DFT-PBEsol predicts that YPt2Au3 [Imm2] has a cell volume V of 217.4 Å³ and a number of formula units Z of 2.

PET-OMat-S+D3(BJ) (machine-learned potential) predicts that W2SSe3 [Pmm2] has a cell volume V of 232.8 Å³, a number of formula units Z of 2 and a volume per atom of 19.40 Å³.

vdW-DF2 predicts that VTa8 [I4/mmm] has a cell volume V (18 atoms) of 334.2 Å³.

r2SCANh gives Na2LiAs [P6_3/mmc] a conventional cell volume (Z = 2) of 171.2 Å³.

r2SCAN+rVV10 predicts that La4SnSb2 [I-42d] has a unit-cell volume (Z = 4) of 916.4 Å³ and a volume per atom of 32.73 Å³.

DFT-r2SCAN gives BaPt2O6 [P-31m] a volume of the unit cell (9 atoms) of 138.0 Å³ and a volume per atom of 15.33 Å³.

r2SCAN+D3(BJ) predicts that SnTeS4 [P2/m] has a conventional cell volume of 142.8 Å³, a number of atoms in the cell of 6 and a volume per atom of 23.80 Å³.

DFT (LDA) predicts that TiHfIr2 [P4/mmm] has a unit cell volume of 61.39 Å³ and a number of formula units Z of 1.

r2SCAN+rVV10 gives SnS2O8 [C2/m] a conventional cell volume (22 atoms) of 279.2 Å³ and a volume per atom of 12.69 Å³.

PET-OMat-S (machine-learned potential) gives TiGeO4 [P2_12_12] a unit-cell volume of 120.3 Å³, a number of formula units Z of 2 and a volume per atom of 10.03 Å³.

MACE-MPA-0 (machine-learned potential) gives CaInI3 [Cmcm] a unit cell volume (20 atoms) of 826.5 Å³.

r2SCAN+U gives Cr2MoSiO6 [P1] a unit cell volume (Z = 1) of 99.80 Å³.

DFT-PBEsol predicts that ZnReS4 [P2/m] has a unit-cell volume (Z = 1) of 99.70 Å³ and a volume per atom of 16.62 Å³.

DFT-PBEsol predicts that Li3Sb [Immm] has a unit-cell volume (Z = 2) of 136.8 Å³.

DFT-r2SCAN gives Cs2InCrI6 [Fm-3m] (remark: not the ground state) a unit cell volume of 1728 Å³ and a number of formula units Z of 4.

PBE+D3(BJ) gives AlBNP [P-6m2] a unit cell volume (4 atoms) of 56.20 Å³.

DFT-PBE gives MgAl2SiO6 [P-6m2] a cell volume V of 98.46 Å³ and a number of formula units Z of 1.

DFT-PBEsol predicts that rutile WO2 has a cell volume V (Z = 2) of 66.03 Å³ and a volume per atom of 11.01 Å³.

SevenNet-l3i5 (machine-learned potential) gives In4MnPd5 [P4/mmm] (remark: not the ground state) a unit cell volume of 175.1 Å³ and a number of atoms in the cell of 10.

DFT-r2SCAN gives TiV14Cr [Cmmm] a volume of the unit cell of 432.6 Å³ and a number of atoms in the cell of 32.

DFT-HSE06 predicts that Cs2RbAsF6 [Fm-3m] has a volume of the unit cell of 857.0 Å³ and a number of atoms in the cell of 40.

DFT-PBE gives Ba2ZrTiO6 [Fm-3m] a unit cell volume of 561.5 Å³ and a number of formula units Z of 4.

r2SCAN+rVV10 predicts that Nb6Mn6BeGe5 [P-62m] has a conventional cell volume (18 atoms) of 267.8 Å³.

DFT-HSE06 predicts that Ca2Cu2BiSb [P-4m2] has a unit cell volume (Z = 2) of 288.3 Å³.

DFT-PBE predicts that FeGe3SeSTe2 [Pm] (remark: not the ground state) has a conventional cell volume (Z = 1) of 201.1 Å³.

DFT-HSE06 predicts that ordered Mg0.25Hg0.25Zn0.5Se0.75S0.25 [Cm] has a volume of the unit cell of 393.2 Å³ and a number of atoms in the cell of 16.

DFT (LDA) gives Pb2SnTiO6 [P4/mmm] a unit cell volume (10 atoms) of 125.0 Å³.

rev-vdW-DF2 gives Mo2SSe3 [Pmn2_1] a conventional cell volume of 244.0 Å³ and a number of formula units Z of 2.

r2SCAN+SOC gives TaNbMoP3 [R3] a volume of the conventional unit cell (hexagonal axes) of 277.0 Å³ and a number of formula units Z of 3.

DFT-r2SCAN gives hexagonal Na3Sb [P6_3/mmc] a unit cell volume (8 atoms) of 234.4 Å³ and a volume per atom of 29.30 Å³.

DFT-PBEsol predicts that NiAuIn4 [P4/mmm] has a unit cell volume (Z = 1) of 126.6 Å³.

r2SCAN+rVV10 gives Ca4NF5 [Immm] a volume of the unit cell of 294.4 Å³ and a number of atoms in the cell of 20.